We ran r²SCAN+rVV10 on a Rh(111) coating on β-gallia-structured Al₂O₃(100) (remark: this method failed a lab check: a work of adhesion's change between two substrates) and found that its interfacial cleavage energy is 0.79 J/m², its work of adhesion (limited to the metal's work of cohesion) is 0.79 J/m² and its contact angle θ is 135 degrees.
When the 99Ru Mössbauer spectrum of RuTaO4 [I41md] is calculated with r²SCAN, the Ru Mössbauer shift δ (w.r.t. Ru metal) is -0.55 mm/s, the Ru Mössbauer quadrupole coupling constant e²qQ is 0.62 mm/s, the ruthenium electric field gradient (V_zz) is 7.96 ×10²¹ V/m² and the EFG asymmetry parameter η at the Ru site is 0.46.
When oxygen substituting for arsenic in ordered ZnSnAs₁.₅P₀.₅ [C2] (Wyckoff 4c, x = 0.25, y = 0.74, z = 0.78) is calculated with HSE (remark: further charges may be stable), the (+/-) thermodynamic transition level above the valence band edge is 0.55 eV and the (+/-) thermodynamic transition level below the conduction band edge is 0.42 eV.
When ordered Sr₀.₅Ca₀.₅TiF₅ [C2] is calculated with SevenNet-0+D3(BJ) (machine-learned potential), the transverse sound velocity v_t of the polycrystalline aggregate is 2.666 km/s and the elastic Debye temperature θ_D is 355.3 K.
When CaMg2F6 [C2/m] (at 300 K) is calculated with r²SCAN, the cubic-to-harmonic force ratio in percent at classical thermal displacements is 19, the four-phonon scattering as a percentage of all scattering of heat-carrying phonons is 13 and the 100 × κ_C/(κ_P + κ_C) is 11.
When HfIrPdZn [F4̄3m] is calculated with r²SCAN, the Drude plasma energy ħΩ_p is 5.69 eV, the RMS Fermi velocity is 6.62 ×10⁵ m/s and the ρ_0λ product is 10.2 ×10⁻¹⁶ Ω m².
We ran r²SCAN on Y₃CuGeS₇ [P6₃] (calculated at 300 K) and found that its phonon thermal conductivity in the a direction inside one 100 nm grain is 1.3 W/m-K, its lattice contribution to the thermal conductivity along b within one grain of size 100 nm is 1.3 W/m-K and its κ_L along c in a single 100 nm grain is 1.7 W/m-K.
We ran GGA-PBEsol on CaTc₂Zn₃ [P6/mmm] and found that its formation enthalpy is 0.1 eV atom⁻¹.
We ran r²SCAN with HSE06 band edges on zirconium substituting for gallium in β-gallium oxide [C2/m] (4i site, fractional coordinates 0.34, 0, 0.19, growth regime where this defect forms most readily) (remark: further charges may be stable) and found that its E_f(q = +1, E_F = E_VBM) is -2.54 eV and its E_f(q = 0, E_F = E_VBM) is 1.61 eV.
We ran DFT-LDA on MoWIr6Ge8 [R3] and found that its N(E) within ~0.4 eV of E_F is 0.490 states/eV per atom.
We ran r²SCAN on ScGaSi [C2/m] and found that its interband part of Im ε(ω) at a photon energy of 0.5 eV is 71, its interband part of Im ε(ω) at a photon energy of 0.75 eV is 56, its interband part of Im ε(ω) at a photon energy of 1 eV is 51, its interband part of Im ε(ω) at a photon energy of 1.25 eV is 38, its interband part of Im ε(ω) at a photon energy of 1.5 eV is 29 and its interband part of Im ε(ω) at a photon energy of 2 eV is 24.
When tungstenite (tungsten disulfide) [P6₃/mmc] is calculated with r²SCAN+rVV10 shifted to the HSE06 gap, the calculated excess of the optical onset over the energy gap is 0.67 eV, the threshold energy for direct absorption of 10 per micrometer is 2.39 eV, the α at 589 nm (direct transitions only) is 0.00 per μm and the photovoltaic efficiency limit of a 0.5 μm film from direct optical transitions is 11.2 %.
When the XPS Sn 3d5/2 signal of CBTS (BaCu₂SnS₄) [P3₁21] is calculated with HSE, the binding energy relative to the valence band maximum is 483.13 eV.
We ran GGA-PBEsol on InBNP [P3m1] (P = 2.5 GPa) and found that its lowest ω_opt(Γ) (< 0 if imaginary) is 126.2 1/cm.
We ran r²SCAN on Hf₂ON₂ [C2/m] and found that its b-axis hole effective mass is 0.66 m_e, its m_h* (20° from a) is 1.2 m_e and its hole eff. mass (20° from ab-plane normal) is 3.8 m_e.
When HoNiSi2 [Cmcm] is calculated with r²SCAN, the plasma frequency along the a axis is 5.1 eV, the ħω_p,b is 3.9 eV and the ħω_p,c is 5.4 eV.